Computed values

crystal; symmetry; method; result
MoO₃; Cmcm, No. 63; r2SCAN+rVV10; "volume of the conventional unit cell (16 atoms) 196.4 Å³; volume per atom 12.27 Å³"
Ni₂ZnSn₄; C2/m, No. 12; DFT (PBEsol); "volume of the conventional unit cell 268.1 Å³; number of formula units Z 2; volume per atom 19.15 Å³"
ZrVP; Pnma, No. 62; r2SCAN+rVV10; volume of the conventional unit cell (Z = 4) 182.2 Å³
Zn2BeS3; Imm2; r2SCAN+rVV10; volume of the conventional unit cell (Z = 2) 210.5 Å³
NaBi₅Nb₄O₁₈; Cm, No. 8; hybrid DFT (HSE06); volume of the conventional unit cell (56 atoms) 767.8 Å³
Li₃AgI₄; Pmn2₁, No. 31; r2SCAN+rVV10; "volume of the conventional unit cell 521.8 Å³; number of atoms in the cell 16"
TlSnF₃; R3m, No. 160; r2SCAN+rVV10; "volume of the conventional unit cell (hexagonal axes, 15 atoms) 296.8 Å³; volume per atom 19.79 Å³"
YPS; Pnma, No. 62; DFT (r2SCAN); volume of the conventional unit cell (Z = 4) 236.8 Å³
Ba₆ScAl₃O₁₂; Amm2, No. 38; DFT (r2SCAN); "volume of the conventional unit cell (44 atoms) 671.5 Å³; volume per atom 15.26 Å³"
chalcopyrite AgGaS₂; -; DFT (PBEsol); "volume of the conventional unit cell 339.6 Å³; number of atoms in the cell 16"
Ac₂MgSnO₆; P2₁/c, No. 14; DFT (r2SCAN); "volume of the conventional unit cell 270.2 Å³; number of formula units Z 2"
PdTeI₂; P2₁/m, No. 11; rVV10; volume of the conventional unit cell (8 atoms) 253.9 Å³
Sr₃In₄Pb; Cmcm, No. 63; r2SCAN+rVV10; volume of the conventional unit cell (Z = 4) 992.6 Å³
Ca2MgNi4Sn3; P-4m2; DFT (r2SCAN); "volume of the conventional unit cell (Z = 1) 195.0 Å³; volume per atom 19.50 Å³"
Lu₂ZnGe₂; Immm, No. 71; DFT (r2SCAN); "volume of the conventional unit cell 198.1 Å³; number of formula units Z 2"
HgO; P3221; PET-OMAD-S+D3(BJ) (machine-learned potential); volume of the conventional unit cell (6 atoms) 92.12 Å³